According to r²SCAN, MnRh4Zn2Ge (P4/mmm) has a ρλ figure of merit along the worst transport axis of 15.4 ×10⁻¹⁶ Ω m². According to r2SCAN+SOC, holes in Ga2 S3 (R-3m, #166) (remark: The undoped crystal's own electrons and holes change the coefficient by 10 μV/K or more up to 10¹⁹ per cm³ at 600 K and up to 10²⁰ at 900 K, and the second set's often at heavier doping and lower temperature too. Those values, of which some even have their sign reversed, hang on the gap, and on giving electrons and holes the same relaxation time. r2SCAN usually makes a gap too narrow) has a Seebeck coefficient (1e+18 cm⁻³ doping, 300 K) of 662 uV/K, a Seebeck coefficient (1e+19 cm⁻³ doping, 300 K) of 464 uV/K, a Seebeck coefficient (1e+20 cm⁻³ doping, 300 K) of 266 uV/K and a Seebeck coefficient (1e+21 cm⁻³ doping, 300 K) of 88 uV/K. According to r²SCAN, Mn2Pd3 (I4/mmm) has a bare intraband plasma frequency ħω_p of 4.00 eV, a position of the lowest plasmon resonance of 8.65 eV, a solar absorptivity of the opaque material of 40 %, a daylight transmittance of a 10 nm film of 15 % and an absorptive part ε$_{2}$ of the interband dielectric function averaged from 800 to 2500 nm of 31. At the r2SCAN+rVV10 level, Na3Y2BiSe6 (C2/m) shows an effective mass of holes at 7° to the a-axis of 0.86 m_0, an effective mass of holes in the b direction of 1.1 m_0 and an effective mass of holes at 7° to the ab-plane normal of 5.4 m_0. According to r²SCAN, Al1 C1 Zr3 (Cmcm, #63) has a ΔE$_{f}$ of -0.7 eV atom⁻¹. At the r2SCAN+rVV10 with HSE06 band edges level, hexagonal MoTe$_{2}$(0001) with a rhombohedral GeSb$_{2}$Te$_{4}$(0001) overlayer shows a valence band offset E$_{v}$(GeSb$_{2}$Te$_{4}$) − E$_{v}$(MoTe$_{2}$) of 0.697 eV. According to r2SCAN+SOC, O2 Pb1 (C2/m, #12) (remark: The undoped crystal's own electrons and holes change the coefficient by 10 μV/K or more up to 10¹⁹ per cm³ at 300 K, up to 10²⁰ at 600 K and up to 10²¹ at 900 K, and the second set's often at heavier doping and lower temperature too. Those values, of which some even have their sign reversed, hang on the gap, and on giving electrons and holes the same relaxation time. r2SCAN usually makes a gap too narrow. HSE06 gives these bands a gap of 0.77 eV) has an undoped Seebeck coefficient along the third-best conducting direction at room temperature of -183 uV/K, an undoped Seebeck coefficient along the third-best conducting direction at 600 K of -133 uV/K and an undoped Seebeck coefficient along the third-best conducting direction at 900 K of -118 uV/K. At the r²SCAN level, In1 K1 S2 (Pna2$_{1}$, #33) ((100) in-plane biaxial strain of -1%) shows an a of 6.598 Å, a b-axis length of 10.59 Å, a cell length c of 6.473 Å, a density of 3.203 g/cc, a ⟨d$_{NN}$⟩ of 2.605 Å and a min. S–1NN distance of 2.452 Å. According to r2SCAN with HSE06 band edges, a vacancy on the Ge sublattice (VGe) in Ge2 Mg1 O5 (P-1, #2) (2i position, fractional coordinates 0.31, 0.68, 0.76) (remark: further charges may be stable) has a zero-phonon transition energy for hole capture by the q = -3 defect of 2.35 eV, a Franck-Condon shift d$_{FC}$ for capture of a hole by a center of charge -3 of 0.85 eV and a vertical emission energy for radiative hole capture by the -3 state of 1.49 eV. According to r2SCAN shifted to the HSE06 gap, CuScOS (P2221) has a calculated absorption edge offset above E$_{g}$ of 0.31 eV, an E$_{onset}$ (direct absorption, α = 10/μm) of 3.37 eV, an optical absorption coefficient for vertical transitions at a wavelength of 589 nm of 0.00 per μm and an ideal solar cell efficiency for a 0.5 μm thick absorber with direct absorption only of 5.6 %. At the HSE level, Li on Zn's site in CaZn2Sb2 (P-3m1) shows an acceptor level (1−/0) above E$_{v}$ of 0.00 eV and an acceptor level (1−/0) below E$_{c}$ of 0.50 eV. At the r²SCAN level, Li1 Na3 O6 Te1 Zn1 (C2, #5) shows a specific heat c$_{v}$ at 298 K of 0.648 J g⁻¹ K⁻¹.